First-principles data

compound, symmetry, case, functional, remark, result
TaWSi4, C2/m, "neutral B interstitial, 36-atom cell", r2SCAN+SOC, -, DOS within ~0.4 eV of EF 0.195 states/eV per atom
Zr4AlN2, "Cmcm, no. 63", -, DFT-r2SCAN, -, DOS within ~0.4 eV of EF 0.389 states/eV per atom
MnFeCo2Pd6, P21/m, -, HISS, -, DOS within ~0.4 eV of EF 0.287 states/eV per atom; spin polarisation in the vicinity of the Fermi level -25.43 %; highest spin magnetic moment among all atomic sites 4.450 μB
Ta3Mn8Zn, "P3m1, no. 156", -, DFT-r2SCAN, -, DOS within ~0.4 eV of EF 0.893 states/eV per atom; spin polarisation in the vicinity of the Fermi level 27.33 %; highest spin magnetic moment among all atomic sites 1.913 μB
MgIr2In, "Fm-3m, no. 225", -, DFT (LDA), -, DOS within ~0.4 eV of EF 0.383 states/eV per atom
VO2(R), -, -, LAK, -, DOS within ~0.4 eV of EF 0.434 states/eV per atom; spin polarisation in the vicinity of the Fermi level 99.86 %; highest spin magnetic moment among all atomic sites 1.127 μB
NaBi2, "Fd-3m, no. 227", "substitutional K on the Na site, x_K = 6.25%", AM05, doubtful, DOS within ~0.4 eV of EF 0.308 states/eV per atom
CsCl-type BeCu, -, -, DFT-r2SCAN, -, DOS within ~0.4 eV of EF 0.248 states/eV per atom
RuTaO4, "I41md, no. 109", -, OFR2, -, DOS within ~0.4 eV of EF 0.346 states/eV per atom; spin polarisation in the vicinity of the Fermi level -7.58 %; highest spin magnetic moment among all atomic sites 0.708 μB
Pt4SSe4Te3, Pm, "neutral Pt vacancy (site 4 of 4), 24-atom cell", r2SCAN+rVV10, -, DOS within ~0.4 eV of EF 0.330 states/eV per atom
Sc2Mn3Sn, "C2/m, no. 12", -, DFT-HSE06, -, DOS within ~0.4 eV of EF 0.476 states/eV per atom; spin polarisation in the vicinity of the Fermi level -37.15 %; highest spin magnetic moment among all atomic sites 4.320 μB
Sc4Mn4PbSi3, "I4mm, no. 107", "AFM, alternating (110) planes", DFT-HSE06, -, DOS within ~0.4 eV of EF 0.429 states/eV per atom; highest spin magnetic moment among all atomic sites 4.198 μB; total energy relative to the ferromagnetically initialized calculation 79.10 meV per Mn atom
PtCu6, "R-3, no. 148", "neutral vacancy on the Cu sublattice, supercell of 28 atoms", DFT-HSE06, -, DOS within ~0.4 eV of EF 0.231 states/eV per atom